| compound | space group | theory | result |
|---|---|---|---|
| Pt6AuBi | Fm-3m | SCAN+rVV10 | volume of the unit cell (Z = 4) 515.3 Å³ |
| Al2In2AsSb3 | Cmm2, orthorhombic | PBEsol | volume of the unit cell (16 atoms) 482.1 Å³; volume per atom 30.13 Å³ |
| Sn3Si5 | I-42m, tetragonal | PBEsol | volume of the unit cell 399.7 Å³; number of formula units Z 2; volume per atom 24.98 Å³ |
| MgZn2S3 | P3m1, trigonal | LDA | volume of the unit cell (Z = 1) 118.2 Å³; volume per atom 19.71 Å³ |
| tantalum hemicarbide (Ta2C) | I4/mcm, tetragonal | r2SCAN | volume of the unit cell 155.7 Å³; number of formula units Z 4; volume per atom 12.98 Å³ |
| CuNiAl3 | P3m1, trigonal | EAM (force field) | volume of the unit cell 79.31 Å³; number of formula units Z 1 |
| tetragonal SrC2 | I4/mmm | PBEsol | volume of the unit cell (Z = 2) 111.1 Å³; volume per atom 18.52 Å³ |
| CrMoO6 | P4/mmm, tetragonal | MACE-MPA-0 (machine-learned potential) | volume of the unit cell 109.3 Å³; number of atoms in the cell 8 |
| TaMnCo2 | Fm-3m, cubic | PBEsol | volume of the unit cell (Z = 4) 203.0 Å³; volume per atom 12.69 Å³ |
| Ni7Pd2 | P-62m, hexagonal | MACE-MPA-0 (machine-learned potential) | volume of the unit cell (9 atoms) 109.3 Å³; volume per atom 12.14 Å³ |
| alpha-PbO2-type tin dioxide | - | r2SCAN | volume of the unit cell (12 atoms) 142.3 Å³ |
| Mg6CuGa2 | P-62m, hexagonal | PET-OMat-S (machine-learned potential) | volume of the unit cell 174.4 Å³; number of atoms in the cell 9; volume per atom 19.38 Å³ |
| Hf5S2Se6Te2 | P3m1 | rev-vdW-DF2 | volume of the unit cell 378.1 Å³; number of formula units Z 1 |
| NaLiBeGeSe4 | I-4, tetragonal | vdW-DF3-opt2 | volume of the unit cell 364.3 Å³; number of atoms in the cell 16; volume per atom 22.77 Å³ |
| Bi3SbSe6 | R3m | SevenNet-0+D3(BJ) (machine-learned potential) | volume of the unit cell (hexagonal axes) 834.4 Å³; number of atoms in the cell 30 |
| GdPd6In | Fm-3m | r2SCAN | volume of the unit cell 533.1 Å³; number of formula units Z 4 |